Simulation summary

r²SCAN+rVV10 predicts that monoclinic Ag$_2$Au$_2$Sn (Cm, No. 8) (remark: doubtful: it includes the strain energy of another functional's geometry) has a formation energy of -0.05 eV per atom. DFT-r2SCAN predicts that tetragonal La$_2$Ir$_4$Ga$_3$Sn (P$\bar{4}$m2, No. 115) has an electrons per atom (filled shells, Sn 5p) of 2.5 and a band centre from the Fermi level (filled shells, Sn 5p) of -3.84 eV. r²SCAN+rVV10 gives orthorhombic PbSnS$_2$ (Pmc2$_1$, No. 26) a shear modulus of 22 GPa and a Young's modulus of 54 GPa. r²SCAN+rVV10 with HSE06 band edges predicts that P31c Ge3N4(10-10) on I4/mmm Bi2O2Se(103) has a valence offset (film less substrate) of -0.25 eV.